Calculated properties

formula  symmetry  method  dE_g/dP [meV/GPa]  theoretical bandgap volume deformation potential αV [eV]  theoretical volume deformation potential of the minimum direct band gap [eV]  modulus of hydrostatic compression [GPa]
PtIn6Ge2O9  Fm-3m  DFT-r2SCAN  46.0  -6.44  -5.93  140